formula	symmetry	theory	magnetic moment [μB per formula unit]
Cs2ZnTe2	P-4m2	r2SCAN+rVV10	0.00